DFT-LDA run on GeO2 [Cmc21] finished: unit cell volume (12 atoms) = 125.6 Å³